Calculated properties

Task: estimate the r2SCAN+rVV10 result for monoclinic TeSe2 (C2).
Answer: magnetic moment per formula unit 0.00 μB

Task: estimate the GGA-PBEsol result for Sr3Ir5Te13 (C2/m).
Answer: magnetic moment per formula unit 0.00 μB

Q: What does r2SCAN+rVV10 give for tetragonal SnGe2S5 (P4_12_12)?
A: The magnetic moment per formula unit is 0.00 μB.

Task: estimate the r²SCAN result for monoclinic InGa7N8 (Cm).
Answer: magnetic moment per formula unit 0.00 μB